Simulation summary

When Gd₃Co₈ (Im-3m) is calculated with a learned potential, at 300 K with vibrations, on a structure that the potential relaxed and DFT didn't, the V(300 K) from an ML potential including phonons is 15.49 Å3/atom.